According to PBEsol, NbGa4Se8 [No. 12] has a unit cell volume (26 atoms) of 620.8 Å³.